First-principles data

Formula; Space group; Case; Method; Defect's acceptor level by HSE06, above the valence-band top [eV]
tetragonal LuLiO2; I41/amd, #141; substitutional F impurity at the O site; the study of a defect in HSE06 (on r²SCAN's structures); 5.14